Within r2SCAN with HSE06 band edges, a V_{Ti} center in Ba7SrTi8O24 (No. 107) (growth environment most conducive to this defect, lattice site 8c (0.25, 0.25, 0.88)) (remark: By its imaginary polar vibration the perfect crystal would distort at 0 K, and these numbers are for the undistorted form) is found to have a formation energy with the Fermi level at midgap of 1.76 eV.
C20H17NO2 (No. 1) was studied in r2SCAN+rVV10, where its hull distance equals 166 meV/atom, its cohesive energy equals 5.22 eV per atom and its D_calc equals 1.42 g/cm^3.
Ti2TaAl3 (No. 164) was studied in TPSS, where its DOS within ~0.2 eV of EF equals 0.644 states/eV per atom.
Within r²SCAN, crystalline MgMo deposited on a-Al2O3 (remark: a learned potential made the glass) is found to have a vacuum WF of the gate electrode with the dielectric removed of 3.614 eV and a W_sep (unrelaxed) of 2.441 J/m2.
HfTiN (No. 31) was studied in r²SCAN, where its bare intraband plasma frequency ħω_p equals 3.70 eV, its smallest principal value of unscreened ħω_p equals 2.92 eV, its lowest-energy plasmon equals 15.06 eV, its total solar absorptance of an opaque surface equals 48 %, its fraction of daylight transmitted by a 10-nm-thick film equals 26 % and its hyperbolic bandwidth equals 0.00 eV.
In experiments on Ag2CO3 (P21/m), the density is 6077 kg/m³ (298 K). Ag2CO3 (P21/m) was studied in r²SCAN, where its hull distance equals 0.0 meV/atom, its cohesive energy equals 4.50 eV per atom and its D_calc equals 6.10 g/cm^3.
Within r²SCAN, MgCu2As2 (I4/mmm) is found to have a bare intraband plasma frequency ħω_p of 5.53 eV, a smallest principal value of unscreened ħω_p of 4.69 eV, a lowest-energy plasmon of 16.33 eV, a −ε1/ε2 at 633 nm of 0.73, a total solar absorptance of an opaque surface of 40 % and a fraction of daylight transmitted by a 10-nm-thick film of 43 %.
CaNi3AlB (No. 191) was studied in r²SCAN, where its Re(ε) at 633 nm equals -5.9 and its dielectric loss factor ε″ at 633 nm wavelength equals 17.
Zr2WAu (P4/mmm) was studied in r²SCAN, where its E_f equals -0.27 eV per atom.
Within r²SCAN, the (010) KNdW2O8 surface (No. 12) (Nd-terminated, with 2 O and W beneath, from the bulk band edges) (remark: 4f levels left out) is found to have an E_vac − E_VBM of 5.39 eV.
Sc2O2S (No. 164) (uniaxial [0001] strain of -3%) was studied in PBEsol, where its softest optical mode frequency at q = 0 (negative if unstable) equals 200.4 cm⁻¹, its orientation-averaged phonon thermal conductivity at 300 K equals 17.20 W m-1 K-1, its lattice contribution to the thermal conductivity normal to the c axis at 300 K equals 18.44 W m-1 K-1, its κL along the c axis at 300 K equals 14.73 W m-1 K-1 and its lattice thermal conductivity (κxx + κyy + κzz)/3 at 300 K with one isotope per element equals 17.34 W m-1 K-1.
Within PBEsol, a neutral V_{Cu} center (site 1 of 3) in YZr2Cu9 (No. 166) (36-atom host supercell) is found to have a DOS within ~0.4 eV of EF of 0.855 states/eV per atom.
Within r²SCAN, K4AtO5 (No. 79) is found to have an electron DOS effective mass of 6.4 m0, a NC (300 K) of 4e+20 cm^-3, an energy separation to the next conduction band of the same spin of 2.23 eV, a hole effective mass of 17 m0, a mdh* of 18 m0 and a VB effective density of states at 300 K of 1.9e+21 cm^-3.
Within r2SCAN+rVV10, hexagonal Ge2Sb2Te5 (P-3m1) (+1.5% shear strain between [1-100] and [0001]) (remark: doubtful: the k-mesh, or the interpolation on it, may be too coarse) is found to have a DOS within ~0.2 eV of EF of 0.102 states/eV per atom.
Electrons as charge carriers in Bi(HSeO3)(SeO3) (No. 9) was studied in r2SCAN with spin–orbit coupling, where its thermopower at 300 K for a doping level of 1e+18 cm⁻³ equals -623 uV/K, its thermopower at 300 K for a doping level of 1e+19 cm⁻³ equals -425 uV/K, its thermopower at 300 K for a doping level of 1e+20 cm⁻³ equals -228 uV/K and its thermopower at 300 K for a doping level of 1e+21 cm⁻³ equals -52 uV/K.
Y3PO3 (No. 12) was studied in r²SCAN, where its C11 equals 183 GPa, its C12 equals 74.3 GPa, its C13 equals 95.5 GPa, its C22 equals 215 GPa, its C23 equals 59.5 GPa and its C33 equals 148 GPa.
Within r²SCAN, Ba2Au4Ge3Si (P-4m2) is found to have a Ba-site Vzz of 1.55 ×10²¹ V/m², an electric field gradient asymmetry η at the barium nucleus of 0.34, a Ba quadrupolar coupling magnitude of 8.83 MHz, a highest-frequency Ba NQR line of 4.50 MHz, a Si-site Vzz of -3.07 ×10²¹ V/m² and an electric field gradient asymmetry η at the silicon nucleus of 0.00.
Within r2SCAN+D3(BJ), bcc SF6 (No. 229) (at 8 gigapascals) is found to have a softest optical mode frequency at q = 0 (negative if unstable) of -102.8 cm⁻¹.
Within r²SCAN, NbRuAs (No. 216) (using the NbRuSb cell parameters) is found to have a softest optical mode frequency at q = 0 (negative if unstable) of 156.7 cm⁻¹, a one-third of the trace of the high-frequency dielectric tensor of 21.21, a long-wavelength refractive index n∞ averaged over polarisation directions of 4.606 and an extraordinary minus ordinary refractive index of 0.000.
Within HSE06, a (001) slab of NiHfAs2 (thickness t ≈ 13 Å (ordered-cell indices)) is found to have a DOS within ~0.2 eV of EF of 0.310 states/eV per atom.
Within r2SCAN+rVV10, C5H5Cl2CuNO (No. 14) is found to have a calculated direct band gap of 1.31 eV.
purpurite (MnPO4) was studied in r2SCAN+U, where its mean local plus induced spin moment per Mn atom equals 4 μB.
Ce2(CN2)NCl (No. 65) (temperature: 300 K) was studied in r²SCAN, where its frequency below which phonons contribute 50% of κL in 100 nm grains equals 72 cm⁻¹ and its frequency below which phonons contribute 90% of κL in 100 nm grains equals 221 cm⁻¹.
B2 CoSi (-4.5% biaxial (001) strain at constant perpendicular cell length) was studied in PBEsol, where its net magnetic moment μ equals 0.19 μB per atom.
Within LDA, CaB2C2 (No. 58) is found to have a softest optical mode frequency at q = 0 (negative if unstable) of 132.1 cm⁻¹.
Within r2SCAN+rVV10, Mg4ZnSe5 (No. 160) is found to have an occupation n_3d per Zn atom of 10, an occupied Zn 3d band center relative to the valence band maximum of -5.86 eV, an occupation n_4p per Se atom of 5.4 and an occupied Se 4p band center relative to the valence band maximum of -1.68 eV.
the (100) RuCo2CuAl4 surface (No. 139) (9.8 Å thick layer) was studied in r²SCAN, where its avg. NN distance rNN equals 2.459 Å, its slab thickness between the outermost nuclei equals 8.033 Å and its closest atom–atom distance equals 2.375 Å.
TiS2 (No. 166) was studied in r2SCAN+D4, where its net magnetic moment μ equals 0.00 μB per atom.
Within r2SCAN with spin–orbit coupling, Cu3Au-type Pd3Sn (remark: The undoped crystal's own electrons and holes change the coefficient by 10 μV/K or more up to 10²¹ per cm³ at 300 K, up to 10²¹ at 600 K and up to 10²¹ at 900 K, and the second set's often at heavier doping and lower temperature too. Those values hang on the overlap, and on giving electrons and holes the same relaxation time) is found to have an intrinsic thermopower at 300 K with a scattering rate proportional to the density of states of -32 uV/K, an intrinsic thermopower at 600 K with a scattering rate proportional to the density of states of -45 uV/K and an intrinsic thermopower at 900 K with a scattering rate proportional to the density of states of -48 uV/K.
V5RhPt4 (No. 123) was studied in optB88-vdW (remark: doubtful: it includes the strain energy of another functional's geometry), where its E_f equals -0.53 eV per atom.
Sc2AlMoO6 (No. 146) was studied in r2SCAN+U, where its hull distance equals 58 meV/atom and its D_calc equals 4.72 g/cm^3.
Within r2SCAN+U, Cu2Cr2O7 (No. 15) is found to have a mean Bader atomic volume of copper of 10.8 Å³, a mean Bader atomic volume of chromium of 7.6 Å³ and a mean Bader atomic volume of oxygen of 15.0 Å³.